Calculated properties

rhombohedral Mn₅MgO₇F (R3m) | r2SCAN+U and HSE06 | largest shear thickness coupling k2: 1.1 % | largest clamped film e31f: 0.23 C/m² | largest harvesting figure: 0.56 GPa
rhombohedral Co₃Sb₄O₆F₆ (R3) | r2SCAN+U and HSE06 | largest shear thickness coupling k2: 7.8 % | largest clamped film e31f: 0.75 C/m² | largest harvesting figure: 5.2 GPa